Task: estimate the rev-vdW-DF2 result for monoclinic NbTe2.
Answer: volume of the unit cell (18 atoms) 472.0 Å³ and volume per atom 26.22 Å³

Task: estimate the PET-OMAD-S (machine-learned potential) result for Pb2Zn5S7 (R3m).
Answer: conventional cell volume (hexagonal axes, Z = 3) 941.7 Å³

Q: What does HSE06 give for Al5Sb3Se3 (Pmm2)?
A: The conventional cell volume (11 atoms) is 312.7 Å³.

Task: estimate the PET-OMat-S (machine-learned potential) result for SnGeSb2Te5 (Cm).
Answer: conventional cell volume 605.8 Å³ and number of formula units Z 2

Q: What does rMS-RPBEl give for HfPdAgZn (F-43m)?
A: The conventional cell volume (Z = 4) is 266.0 Å³.

Task: estimate the PBEsol result for PbTiO2S (P4mm).
Answer: cell volume V (Z = 1) 82.05 Å³

Q: What does rev-vdW-DF2 give for ScGe2SbSe5 (P3m1)?
A: The unit-cell volume (Z = 1) is 217.1 Å³.

Q: What does PET-OMAD-S (machine-learned potential) give for SnBiSbTe4 (I-4m2)?
A: The unit-cell volume (14 atoms) is 461.3 Å³.

Q: What does revPBE give for Tl-2212 (Tl2Ba2CaCu2O8)?
A: The volume of the unit cell is 473.4 Å³ and the number of atoms in the cell is 30.

Task: estimate the PET-OMAD-S (machine-learned potential) result for Pt5Cu4 (I4/mmm).
Answer: volume of the unit cell (18 atoms) 243.3 Å³

Q: What does r2SCAN give for MnTi2O6 (Pnnm)?
A: The volume of the unit cell is 180.4 Å³, the number of formula units Z is 2 and the volume per atom is 10.02 Å³.

Task: estimate the r2SCAN result for Cd2PbSiPAs3 (P1).
Answer: unit cell volume 209.0 Å³ and number of atoms in the cell 8

Task: estimate the vdW-DF result for B2 CoGa.
Answer: unit cell volume (Z = 1) 25.41 Å³

Task: estimate the PET-OMAD-S (machine-learned potential) result for Ba2MgCu3P4 (P-4m2).
Answer: cell volume 184.7 Å³ and number of formula units Z 1

Task: estimate the PET-OMat-S (machine-learned potential) result for Ti12FeCo3 (C2/m).
Answer: unit cell volume 478.2 Å³ and number of formula units Z 2

Task: estimate the r2SCAN result for Hf4CO (P21/c).
Answer: unit cell volume 188.5 Å³ and number of atoms in the cell 12

Q: What does vdW-DF-cx give for In3Al2AsN2P2 (Cm)?
A: The conventional cell volume is 392.8 Å³ and the number of atoms in the cell is 20.

Task: estimate the r2SCAN result for delta-TiH2.
Answer: unit cell volume (Z = 4) 85.46 Å³

Q: What does PBEsol give for CoPdSi4 (P4/mmm)?
A: The volume of the unit cell is 83.87 Å³ and the number of formula units Z is 1.

Task: estimate the PBE+U result for Mg3FeCr8O16 (Cm).
Answer: unit cell volume 611.5 Å³, number of atoms in the cell 56 and volume per atom 10.92 Å³

Task: estimate the r2SCAN result for CaY3CuAu3Si4 (P63/mmc).
Answer: unit cell volume (24 atoms) 490.1 Å³

Q: What does MACE-MPA-0 (machine-learned potential) give for Sc3TaO7 (C2221)?
A: The volume of the conventional unit cell is 527.0 Å³ and the number of atoms in the cell is 44.

Q: What does PBEsol give for TaRu2In (Fm-3m)?
A: The volume of the conventional unit cell is 250.1 Å³ and the number of formula units Z is 4.

Task: estimate the r2SCAN+rVV10 result for Sc4CSeS2 (I4/mmm).
Answer: unit cell volume (16 atoms) 273.6 Å³